First-principles data

RPBE predicts that AlB2-type NbB2 (P6/mmm, No. 191) has a unit-cell volume (3 atoms) of 28.23 Å³ and a volume per atom of 9.410 Å³.
PET-OMat-S (machine-learned potential) predicts that Sc3Al5N8 (Cm, No. 8) has a unit cell volume of 383.7 Å³ and a number of atoms in the cell of 32.
DFT (r2SCAN) gives Hf2Ta3NbN6 (P-6m2) a volume of the conventional unit cell of 130.8 Å³ and a number of formula units Z of 1.
PET-OMAD-S (machine-learned potential) predicts that KAuC2 (P4/mmm, No. 123) has a volume of the unit cell (4 atoms) of 92.39 Å³ and a volume per atom of 23.10 Å³.
DFT-PBE gives Ni3Zn3Sn2 (Pmm2, No. 25) a volume of the conventional unit cell (Z = 1) of 121.1 Å³.
r²SCAN-L gives K3Ag3P2 (R-3m, No. 166) a cell volume V (hexagonal axes, 24 atoms) of 635.8 Å³ and a volume per atom of 26.49 Å³.
MS2 gives HfNbCN (P4/mmm, No. 123) a unit cell volume of 45.61 Å³, a number of atoms in the cell of 4 and a volume per atom of 11.40 Å³.
DFT (LDA) gives InGaSe2 (I4/mcm, No. 140) a volume of the unit cell of 376.0 Å³ and a number of atoms in the cell of 16.